Computed values

| Crystal | Space group | Method | Result |
|---|---|---|---|
| AgCuSnBi | P3m1, trigonal | rev-vdW-DF2 | volume of the conventional unit cell 93.74 Å³; number of atoms in the cell 4 |
| Ca2CuO3 | Immm | GGA-PBEsol | volume of the conventional unit cell 146.5 Å³; number of formula units Z 2 |
| rock-salt sodium chloride | - | rSCAN | volume of the conventional unit cell (Z = 4) 176.0 Å³ |
| PtPd5As | P4/mmm | SevenNet-0 (machine-learned potential) | volume of the conventional unit cell 113.2 Å³; number of formula units Z 1; volume per atom 16.16 Å³ |